Computed values

| formula | symmetry | system | functional | remark | result |
|---|---|---|---|---|---|
| monoclinic SrPt₂Sb₂ | C2/m, monoclinic | - | DFT (r2SCAN) | - | magnitude of the Sb quadrupole coupling constant 248 MHz; position of the highest-frequency peak in the antimony NQR spectrum 73.6 MHz |
| Rb2TbBiSe4 | P2/m | - | r2SCAN+rVV10 | - | E_form -1.48 eV per atom |
| hexagonal Lu₅Sn₃O | P6₃/mcm, hexagonal | - | DFT (r2SCAN) | - | imaginary part of the interband dielectric function at 3 eV 13; imaginary part of the interband dielectric function at 5 eV 8.8 |
| Be2PoTe | I-42d | interstitial H | r2SCAN, against HSE06's band edges | - | donor ionization energy 1.83 eV; acceptor level position above E_v 0.54 eV; ionization energy of the deepest defect level, measured from the nearer band edge 0.54 eV; H⁺ interstitial formation energy at the valence band edge 1.63 eV |
| rhombohedral Rb₆ZnBr₈ | R3̄, rhombohedral | - | hybrid DFT (HSE06) | - | calculated E_g (direct) 4.71 eV; calculated E_g^SOC 4.53 eV; calculated min. direct gap (incl. SOC) 4.53 eV |
| orthorhombic PdSnS | Pca2₁, orthorhombic | calculated at 600 K | DFT (r2SCAN) | - | lattice component of thermal conductivity (κ_l) 5.5 W/m·K; κ_lat without phonon-isotope scattering 5.6 W/m·K; lattice thermal conductivity at a grain size of 100 nm 3.3 W/m·K; lattice thermal diffusivity α_L 2.7 mm²/s; C_V/V 2.07 MJ/(m³ K); heat-capacity-weighted anharmonic phonon linewidth as a percentage of frequency 1.5 |
| tetragonal HgBeTe₂ | I4̄2d, tetragonal | hole carriers | HSE06+SOC | - | Seebeck coefficient α for a doping density of 1e+18/cm³ at 900 K 601 μV/K; Seebeck coefficient α for a doping density of 1e+19/cm³ at 900 K 404 μV/K; Seebeck coefficient α for a doping density of 1e+20/cm³ at 900 K 217 μV/K; Seebeck coefficient α for a doping density of 1e+21/cm³ at 900 K 83 μV/K |
| monoclinic Mg₃PdO₂(BO₃)₂ | C2/m, monoclinic | - | DFT (r2SCAN) | - | m*_DOS (electrons) 18 m0; conduction band effective density of states N_c at 300 K 1.9e+21 per cm³; splitting between the lowest and second-lowest conduction bands 0.20 eV; m_h* 1.8 m0; DOS effective mass m*_DOS (holes) 1.9 m0; effective density of states for holes at T = 300 K 6.6e+19 per cm³ |
| rhombohedral CdInSbTe | R3m, rhombohedral | - | r2SCAN and r2SCAN+rVV10 | - | ω_LO,max 191 1/cm |
| monoclinic Na₃Mn₂PuO₆ | C2/m, monoclinic | - | r2SCAN+U | - | 3d-projected electron count per Mn site in the occupied bands 5.2; manganese 3d band centre (filled states only, valence band top at zero) -2.60 eV; 6d-projected electron count per Pu site in the occupied bands 1.7; plutonium 6d band centre (filled states only, valence band top at zero) -4.48 eV; 5f-projected electron count per Pu site in the occupied bands 4.7; plutonium 5f band centre (filled states only, valence band top at zero) -2.42 eV |
| YSi₂(101̄0) (P6/mmm) on CuInTe₂(001) (I4̄2d) | - | - | r2SCAN+rVV10 | - | shortest interatomic distance across the interface 2.29 angstrom; interface dipole barrier -0.824 eV |
| rhombohedral Cs₃ZnMn₂Cl₉ | R3m, rhombohedral | - | r2SCAN+U+rVV10 | - | 3p-projected electron count per Cl site in the occupied bands 5.7; chlorine 3p band centre (filled states only, valence band top at zero) -2.15 eV |
| trigonal Ag₂SbGaO₄ | P3̄m1, trigonal | - | MACE-MPA-0 (machine-learned potential) | - | stiffness matrix element C44 15.98 GPa; Voigt-Reuss-Hill Poisson ratio ν_VRH 0.385; isotropic aggregate V_P 4.503 km/s; aggregate shear-wave velocity V_S 1.949 km/s; Debye temperature Θ_D from the average sound velocity 267.1 K |
| trigonal HfSn₃SSe₇ | P3m1, trigonal | (0001) in-plane biaxial strain of -1.2% | rVV10 | - | frequency of the lowest Γ-point optical mode (negative values denote imaginary frequencies) 14.67 1/cm |
| orthorhombic NbNiCu | Imm2, orthorhombic | - | DFT (r2SCAN) | - | wavelength of the reflectance dip 570 nm; reflectance at the dip 53 % |
| trigonal In₆P₃AsSb₂ | P3m1, trigonal | ε_[11̄00] = -0.5%, uniaxial | PET-OMat-S (machine-learned potential) | without LO-TO splitting | highest-frequency Γ mode without LO–TO splitting 295 1/cm |
| hexagonal Hf₂CSi | P6₃/mmc, hexagonal | (112̄0) face, t_film = 6.5 Å | PET-OMat-S (machine-learned potential) | - | surface formation energy 1.84 J/m² |
| tetragonal Fr₂RhF₅ | P4/mmm, tetragonal | (001) in-plane biaxial strain of -2% | DFT (LDA) | - | density of states N(E) averaged over approximately E_F ± 0.2 eV 0.827 states/eV per atom; DOS spin polarization near E_F -35.90 %; maximum local spin moment 0.227 μB |
| monoclinic Pb₂YNpO₆ | P2₁/c, monoclinic | - | r2SCAN+U | - | 6d-projected electron count per Np site in the occupied bands 1.6; neptunium 6d band centre (filled states only, valence band top at zero) -4.11 eV; 5f-projected electron count per Np site in the occupied bands 3.6; neptunium 5f band centre (filled states only, valence band top at zero) -1.52 eV; 2p-projected electron count per O site in the occupied bands 4.8; oxygen 2p band centre (filled states only, valence band top at zero) -2.82 eV |
| orthorhombic Ti₃CN₂ | Immm, orthorhombic | - | DFT (r2SCAN) | - | width of the hyperbolic frequency range 0.00 eV; mean ε2 over 800–2500 nm (interband only, no Drude term) 11 |
| Li3NbS3Te | R3m | - | DSH | - | calculated smallest direct gap 4.617 eV |
| monoclinic MgZnGa | C2/m, monoclinic | - | DFT (r2SCAN) | - | E_form -0.12 eV per atom |
| Zr6TiN6H2 | R3m | - | DFT (r2SCAN) | - | magnetic moment 0.00 μB per atom |
| tetragonal Y₈HfN₁₁ | P4mm, tetragonal | - | DFT (r2SCAN) | - | E_form -1.68 eV per atom |
| tetragonal Y₂MnPdC | P4/mmm, tetragonal | - | DFT (r2SCAN) | - | bulk modulus B 100 GPa |
| trigonal Sr₃Mg₂Cu₂As₄ | P3̄m1, trigonal | calculated at 300 K | DFT (r2SCAN) | - | ω at 50% κ_ph accumulation (100 nm grains) 77 1/cm; ω at 90% κ_ph accumulation (100 nm grains) 139 1/cm |
| hexagonal SrAu₃Ag₂ | P6/mmm, hexagonal | neutral V_Au center, relative to the pure elements, supercell of 36 atoms | rev-vdW-DF2 | doubtful: it includes the strain energy of another functional's geometry | defect formation enthalpy ΔH_f 1.04 eV |
| tetragonal Mg₂NF | I4₁/amd, tetragonal | Hᵢ center | r2SCAN with HSE06 band edges | - | transition level ε(+/-) measured from the VBM 2.52 eV; transition level ε(+/-) measured down from the CBM 1.08 eV |
| tetragonal Ba₂IrO₄ | P4/mmm, tetragonal | - | DFT (r2SCAN) | - | Pugh's ductility index (B/G) 1.88; compressional wave velocity 4.04 km/s; shear wave velocity 2.26 km/s; Debye sound velocity v_D 2.51 km/s; Debye temp. 279 K; theoretical minimum κ_L 0.66 W/m·K |
| orthorhombic Sr₃Zn₂In | Cmmm, orthorhombic | - | DFT (r2SCAN) | - | unscreened intraband plasma energy 4.59 eV; lowest unscreened intraband plasma energy over electric-field directions 4.32 eV; lowest plasmon energy 9.55 eV; LSPR quality factor −ε′/ε″ (λ = 633 nm) 0.62; total solar absorptance of an opaque surface 33 %; visible transmittance T_vis at a film thickness of 10 nm 37 % |
| tetragonal Ti₂Pt₂GaSb | I4̄2d, tetragonal | - | DFT (r2SCAN) | - | gravimetric heat capacity at constant volume (298 K) 0.207 kJ/(kg K) |
| tetragonal VNi₂Si₃ | I4̄2d, tetragonal | - | DFT (LDA) | doubtful: it includes the strain energy of another functional's geometry | E_form -0.39 eV per atom |